Formula & Space group & Method & Volume per atom [Å3/atom] \\
\hline
Cd$_{2}$OTe & I$\bar{4}$2d, #122 & LAK & 25 \\